| Formula | Space group | Method | Remark | Result | lab value |
|---|---|---|---|---|---|
| Te-As-Ge glass (39 at.% As and 8 at.% Ge, balance Te) | - | r2SCAN+rVV10 | a learned potential made the glass | density 5.32 g/cm3 | - |
| LaAlON glass (24.8 at.% La, 15.8 at.% Al, 56.4 at.% O and 3 at.% N) | - | r2SCAN+rVV10 | a learned potential made the glass | density 5.326 g/cm3; elastic modulus (E) 89.5 GPa; average cation CN 5.66; mean nearest-neighbour bond distance 2.288 Å; formation energy -3.43 eV per atom | - |
| Ba2Al2O5 | #71 | HSE | - | density 3.353 g/cm3; average nearest-neighbour interatomic distance 1.909 Å; lattice constant a 4.007 Å; cell parameter along the b axis 6.284 Å; c-axis lattice parameter 16.07 Å; average distance from the Ba site to its 6 nearest neighbors 2.714 Å | - |
| wurtzite-derived Mg2SbN3 | - | r²SCAN | - | density 4.35 g/cm3; E_hull (compound itself excluded from the hull) -14 meV/atom; cohesion energy 3.92 eV per atom | - |
| Fe-Si-B-Zr-Co-Cu glass (13 at.% Si, 9 at.% B, 2 at.% Zr, 1 at.% Co and 1 at.% Cu, balance Fe) | - | r²SCAN | a learned potential made the glass | density 7.04 g/cm3 | - |
| ZnHfN2 | #156 | r2SCAN+rVV10 | - | density 9.44 g/cm3; E_hull (compound itself excluded from the hull) -66 meV/atom; cohesion energy 5.72 eV per atom | - |
| pyrochlore La2Hf2O7 | - | r²SCAN | - | density 7.932 g/cm3; average nearest-neighbour interatomic distance 2.156 Å; lattice constant a 10.77 Å; average distance from the La site to its 8 nearest neighbors 2.565 Å | density = 7.84 g/cm³ (pyrochlore), a = 10.755 Å (pyrochlore, powder, calcined at 1400 °C, synchrotron XRD) |
| Ge-Te-Se glass (37 at.% Te and 23 at.% Se, balance Ge) | - | r2SCAN+rVV10 | a learned potential made the glass | density 5.08 g/cm3 | - |
| Ca-Ni-Zr-B glass (22 at.% Ni, 20 at.% Zr and 13 at.% B, balance Ca) | - | r²SCAN | a learned potential made the glass | density 3.233 g/cm3; CN_avg 11.483; mean nearest-neighbour bond distance 3.217 Å; formation energy -0.064 eV per atom | - |
| Sr5GeAs2 | P-1 | r²SCAN | - | density 4.08 g/cm3; E_hull (compound itself excluded from the hull) 8 meV/atom; cohesion energy 3.40 eV per atom | - |
| PtAg2F | #160 | r²SCAN | - | density 12.19 g/cm3; E_hull (compound itself excluded from the hull) 27 meV/atom; density of states at the Fermi level 0.24 per eV per atom | - |
| Na5CuSb2 | #166 | r²SCAN | - | density 3.307 g/cm3; average nearest-neighbour interatomic distance 2.920 Å; lattice constant a 5.282 Å; c-axis lattice parameter 26.31 Å; average distance from the Na site to its first coordination shell 3.427 Å | - |